First-principles data

Within rev-vdW-DF2, AgNbS3 (space group P2_1/m, #11) is found to have a volume of the unit cell of 199.4 Å³ and a number of atoms in the cell of 10.
Within SevenNet-l3i5 (machine-learned potential), Ge3Si2 (space group R3m, #160) is found to have a unit cell volume (hexagonal axes) of 667.9 Å³ and a number of formula units Z of 6.